compound	space group	functional	slope of ln(magnetic moment) vs. ln(volume)	bulk modulus under hydrostatic loading [GPa]
TiTa2Mn3	P4/mmm	DFT-r2SCAN	6.30	223
Hf3VRu4	P4/mmm	DFT-r2SCAN	1.88	214
C1 Gd1 Rh3	Pm-3m, No. 221	DFT-r2SCAN	0.03	209
Al1 C1 Co2 Fe1	P4/mmm, No. 123	DFT-r2SCAN	2.72	202